| crystal | space group | theory | result |
|---|---|---|---|
| monoclinic K2CaCu2Cl6 | C2/m, no. 12 | r2SCAN+rVV10 | conventional cell volume 571.3 Å³; number of atoms in the cell 22 |
| rock-salt sodium iodide | - | PBE | unit cell volume 278.6 Å³; number of atoms in the cell 8; volume per atom 34.82 Å³ |